Simulation summary

According to r²SCAN, the mercury bromide HgBr2 [I4/mmm] has a cell volume V of 261.3 Å³ and a number of atoms in the cell of 6.
At the r²SCAN level, the lithium niobium nitride LiNbN2 [I-42d] shows a cell volume of 209.8 Å³ and a number of formula units Z of 4.
At the r²SCAN level, the scandium carbide Sc2C [P63mc] shows a unit cell volume (Z = 2) of 107.1 Å³.
At the r²SCAN level, CrTcO4 [I41md] shows a unit cell volume of 246.7 Å³ and a number of formula units Z of 4.
At the r²SCAN level, intermetallic Sc5Rh4Sn [P4/mmm] shows a unit cell volume (10 atoms) of 178.5 Å³ and a volume per atom of 17.85 Å³.
According to r²SCAN+rVV10, the cesium mercury bromide CsHg2Br5 [I4/mcm] has a unit cell volume of 1179 Å³, a number of formula units Z of 4 and a volume per atom of 36.85 Å³.
At the optB86b-vdW level, RuSF [P3m1] shows a unit-cell volume (Z = 1) of 46.17 Å³ and a volume per atom of 15.39 Å³.
At the BLYP level, Eu3Sb4S9 [Pnma] (remark: it relaxed far from the starting structure) shows a unit cell volume (Z = 4) of 1766 Å³.